Simulation summary

We ran r2SCAN on ZrTi2Pd8 (C2/m) and found that its electrons per atom (filled shells, Zr 4d) is 2.8, its band centre from the Fermi level (filled shells, Zr 4d) is -2.85 eV, its electrons per atom (filled shells, Ti 3d) is 2.7, its band centre from the Fermi level (filled shells, Ti 3d) is -2.47 eV, its electrons per atom (filled shells, Pd 4d) is 9.3 and its band centre from the Fermi level (filled shells, Pd 4d) is -3.29 eV. When GaCu2Y5 (No. 140) is calculated with r2SCAN, the electrons per atom (filled shells, Ga 4p) is 2.7 and the band centre from the Fermi level (filled shells, Ga 4p) is -1.48 eV. When SnSrSb (No. 129) is calculated with r2SCAN+rVV10, the electrons per atom (filled shells, Sn 5s) is 1.6, the band centre from the Fermi level (filled shells, Sn 5s) is -7.05 eV, the electrons per atom (filled shells, Sn 5p) is 2.5, the electrons per atom (filled shells, Sb 5s) is 1.7, the band centre from the Fermi level (filled shells, Sb 5s) is -8.80 eV and the electrons per atom (filled shells, Sb 5p) is 4.3. We ran r2SCAN+rVV10 on Ba2InTiTe5 (Cmc21) and found that its electrons per atom (filled shells, Ba 5p) is 6.0, its band centre from the valence band top (filled shells, Ba 5p) is -13.49 eV, its electrons per atom (filled shells, In 5s) is 1.1, its band centre from the valence band top (filled shells, In 5s) is -6.56 eV, its electrons per atom (filled shells, In 5p) is 1.8 and its electrons per atom (filled shells, Ti 3d) is 2.7. We ran r2SCAN on PtRhFeTa (No. 47) and found that its electrons per atom (filled shells, Ta 5d) is 3.9, its band centre from the Fermi level (filled shells, Ta 5d) is -3.71 eV, its electrons per atom (filled shells, Fe 3d) is 6.7, its band centre from the Fermi level (filled shells, Fe 3d) is -2.91 eV, its electrons per atom (filled shells, Rh 4d) is 8.3 and its band centre from the Fermi level (filled shells, Rh 4d) is -3.44 eV. We ran r2SCAN+U on V3Sr2O8 (No. 12) and found that its electrons per atom (filled shells, V 3d) is 2.9, its band centre from the valence band top (filled shells, V 3d) is -3.45 eV, its electrons per atom (filled shells, O 2p) is 5.0 and its band centre from the valence band top (filled shells, O 2p) is -3.52 eV. We ran r2SCAN+rVV10 on Tl4PbSe3 (I4/mcm) and found that its electrons per atom (filled shells, Se 4p) is 4.5 and its band centre from the valence band top (filled shells, Se 4p) is -2.35 eV. When C22H32F12N8P2Pd (No. 2) is calculated with r2SCAN+rVV10, the electrons per atom (filled shells, C 2p) is 2.9, the band centre from the valence band top (filled shells, C 2p) is -5.00 eV, the electrons per atom (filled shells, P 3p) is 0.8, the band centre from the valence band top (filled shells, P 3p) is -7.98 eV, the electrons per atom (filled shells, F 2p) is 5.6 and the band centre from the valence band top (filled shells, F 2p) is -4.87 eV. When Mo2Br8Cl (C2/m) is calculated with r2SCAN+U+rVV10, the electrons per atom (filled shells, Mo 4d) is 4.6, the band centre from the valence band top (filled shells, Mo 4d) is -3.42 eV, the electrons per atom (filled shells, Br 4p) is 5.2, the band centre from the valence band top (filled shells, Br 4p) is -2.14 eV, the electrons per atom (filled shells, Cl 3p) is 5.5 and the band centre from the valence band top (filled shells, Cl 3p) is -2.69 eV. When Co4TmBaO7 (No. 1) is calculated with r2SCAN+U, the electrons per atom (filled shells, Ba 5p) is 5.9, the band centre from the valence band top (filled shells, Ba 5p) is -12.08 eV, the electrons per atom (filled shells, Tm 5d) is 1.2, the band centre from the valence band top (filled shells, Tm 5d) is -3.70 eV, the electrons per atom (filled shells, Co 3d) is 7.1 and the band centre from the valence band top (filled shells, Co 3d) is -3.27 eV. When Nd2PrCs3Te6 (No. 12) is calculated with r2SCAN+rVV10, the electrons per atom (filled shells, Cs 5p) is 6.0, the band centre from the valence band top (filled shells, Cs 5p) is -8.50 eV, the electrons per atom (filled shells, Pr 5d) is 1.8, the electrons per atom (filled shells, Nd 5d) is 1.8, the electrons per atom (filled shells, Te 5s) is 1.7 and the band centre from the valence band top (filled shells, Te 5s) is -10.00 eV. When CrRh2Ge (No. 139) is calculated with r2SCAN, the electrons per atom (filled shells, Rh 4d) is 8.4, the band centre from the Fermi level (filled shells, Rh 4d) is -3.11 eV, the electrons per atom (filled shells, Cr 3d) is 4.9, the band centre from the Fermi level (filled shells, Cr 3d) is -2.30 eV, the electrons per atom (filled shells, Ge 4s) is 1.4 and the band centre from the Fermi level (filled shells, Ge 4s) is -9.79 eV. We ran r2SCAN+rVV10 on orthorhombic NH4BF4 and found that its electrons per atom (filled shells, N 2p) is 4.2, its band centre from the valence band top (filled shells, N 2p) is -4.64 eV, its electrons per atom (filled shells, H 1s) is 0.4, its band centre from the valence band top (filled shells, H 1s) is -4.88 eV, its electrons per atom (filled shells, B 2p) is 0.8 and its band centre from the valence band top (filled shells, B 2p) is -3.87 eV. We ran r2SCAN on TaCa2K3O6 (No. 12) and found that its electrons per atom (filled shells, K 3p) is 6.0, its band centre from the valence band top (filled shells, K 3p) is -12.24 eV, its electrons per atom (filled shells, Ta 5d) is 2.4, its band centre from the valence band top (filled shells, Ta 5d) is -2.68 eV, its electrons per atom (filled shells, O 2p) is 5.2 and its band centre from the valence band top (filled shells, O 2p) is -1.27 eV. When HfTlLiCl6 (No. 163) is calculated with r2SCAN+rVV10, the electrons per atom (filled shells, Tl 6s) is 2.0, the band centre from the valence band top (filled shells, Tl 6s) is -2.81 eV, the electrons per atom (filled shells, Tl 6p) is 0.7, the electrons per atom (filled shells, Hf 5d) is 2.4, the electrons per atom (filled shells, Cl 3p) is 5.4 and the band centre from the valence band top (filled shells, Cl 3p) is -2.15 eV. When Cu2P8Se3I2 (No. 57) is calculated with r2SCAN+rVV10, the electrons per atom (filled shells, Cu 3d) is 9.7, the band centre from the valence band top (filled shells, Cu 3d) is -1.97 eV, the electrons per atom (filled shells, P 3p) is 3.3, the electrons per atom (filled shells, Se 4p) is 4.2, the electrons per atom (filled shells, I 5p) is 5.5 and the band centre from the valence band top (filled shells, I 5p) is -1.89 eV. When IrRhV6 (No. 200) is calculated with r2SCAN, the electrons per atom (filled shells, V 3d) is 3.9, the band centre from the Fermi level (filled shells, V 3d) is -1.93 eV, the electrons per atom (filled shells, Rh 4d) is 8.2, the band centre from the Fermi level (filled shells, Rh 4d) is -3.79 eV, the electrons per atom (filled shells, Ir 5d) is 7.8 and the band centre from the Fermi level (filled shells, Ir 5d) is -4.09 eV. When GaZnPd2Ca2 (No. 72) is calculated with r2SCAN, the electrons per atom (filled shells, Pd 4d) is 9.5, the band centre from the Fermi level (filled shells, Pd 4d) is -3.24 eV, the electrons per atom (filled shells, Zn 3d) is 10, the band centre from the Fermi level (filled shells, Zn 3d) is -7.40 eV, the electrons per atom (filled shells, Ga 4s) is 1.4 and the band centre from the Fermi level (filled shells, Ga 4s) is -6.31 eV. When tetragonal copper monoiodide is calculated with r2SCAN+rVV10, the electrons per atom (filled shells, Cu 3d) is 9.9, the band centre from the valence band top (filled shells, Cu 3d) is -1.92 eV, the electrons per atom (filled shells, I 5p) is 5.4 and the band centre from the valence band top (filled shells, I 5p) is -3.74 eV. When Cs5BiO4F2 (Amm2) is calculated with r2SCAN+rVV10, the electrons per atom (filled shells, O 2p) is 5.1, the band centre from the valence band top (filled shells, O 2p) is -0.79 eV, the electrons per atom (filled shells, F 2p) is 5.8 and the band centre from the valence band top (filled shells, F 2p) is -1.60 eV. When C16H13BrN2O4S (P-1) is calculated with r2SCAN+rVV10, the electrons per atom (filled shells, C 2p) is 2.6, the band centre from the valence band top (filled shells, C 2p) is -5.55 eV, the electrons per atom (filled shells, H 1s) is 0.6, the band centre from the valence band top (filled shells, H 1s) is -6.02 eV, the electrons per atom (filled shells, O 2p) is 4.5 and the band centre from the valence band top (filled shells, O 2p) is -4.57 eV. We ran r2SCAN on Ir12La2P7 (No. 174) and found that its electrons per atom (filled shells, P 3p) is 3.4 and its band centre from the Fermi level (filled shells, P 3p) is -6.27 eV. We ran r2SCAN on La2GeSi (Pmc21) and found that its electrons per atom (filled shells, La 5d) is 2.2, its band centre from the Fermi level (filled shells, La 5d) is -1.92 eV, its electrons per atom (filled shells, La 4f) is 0.1, its band centre from the Fermi level (filled shells, La 4f) is -1.61 eV, its electrons per atom (filled shells, Ge 4s) is 1.3 and its band centre from the Fermi level (filled shells, Ge 4s) is -8.57 eV. When DyCo2In (Pmma) is calculated with r2SCAN, the electrons per atom (filled shells, Dy 5d) is 2.3, the band centre from the Fermi level (filled shells, Dy 5d) is -2.50 eV, the electrons per atom (filled shells, Co 3d) is 7.7, the band centre from the Fermi level (filled shells, Co 3d) is -2.75 eV, the electrons per atom (filled shells, In 5s) is 1.2 and the band centre from the Fermi level (filled shells, In 5s) is -6.21 eV. We ran r2SCAN+rVV10 on Tl3Fr2Cl5 (No. 12) and found that its electrons per atom (filled shells, Tl 6s) is 1.9, its band centre from the valence band top (filled shells, Tl 6s) is -3.32 eV, its electrons per atom (filled shells, Tl 6p) is 0.8, its electrons per atom (filled shells, Cl 3p) is 5.6 and its band centre from the valence band top (filled shells, Cl 3p) is -1.66 eV. When InPt3Ca2Si4 (No. 115) is calculated with r2SCAN, the electrons per atom (filled shells, Pt 5d) is 9.0, the band centre from the Fermi level (filled shells, Pt 5d) is -4.25 eV, the electrons per atom (filled shells, In 5s) is 1.0, the band centre from the Fermi level (filled shells, In 5s) is -7.12 eV, the electrons per atom (filled shells, In 5p) is 2.3 and the band centre from the Fermi level (filled shells, In 5p) is -4.54 eV. When Ag3LaCa2 (No. 65) is calculated with r2SCAN, the electrons per atom (filled shells, La 5d) is 2.6, the band centre from the Fermi level (filled shells, La 5d) is -1.70 eV, the electrons per atom (filled shells, La 4f) is 0.1, the band centre from the Fermi level (filled shells, La 4f) is -1.74 eV, the electrons per atom (filled shells, Ag 4d) is 9.8 and the band centre from the Fermi level (filled shells, Ag 4d) is -5.05 eV. We ran r2SCAN on W4Gd2O15 (No. 14) and found that its electrons per atom (filled shells, O 2p) is 4.8 and its band centre from the valence band top (filled shells, O 2p) is -1.91 eV. We ran r2SCAN on Sn2MgCaBa (No. 119) and found that its electrons per atom (filled shells, Ba 5p) is 6.0, its band centre from the Fermi level (filled shells, Ba 5p) is -14.21 eV, its electrons per atom (filled shells, Sn 5s) is 1.6, its band centre from the Fermi level (filled shells, Sn 5s) is -7.21 eV, its electrons per atom (filled shells, Sn 5p) is 4.0 and its band centre from the Fermi level (filled shells, Sn 5p) is -1.74 eV. We ran r2SCAN on GaCoFe14 (No. 65) and found that its electrons per atom (filled shells, Ga 4p) is 2.9 and its band centre from the Fermi level (filled shells, Ga 4p) is -4.01 eV. When In5Ti5Hf2 (No. 12) is calculated with r2SCAN, the electrons per atom (filled shells, In 5p) is 2.4 and the band centre from the Fermi level (filled shells, In 5p) is -2.80 eV. When silver(I) hexafluoroantimonate (No. 206) is calculated with r2SCAN, the electrons per atom (filled shells, F 2p) is 5.6 and the band centre from the valence band top (filled shells, F 2p) is -4.06 eV.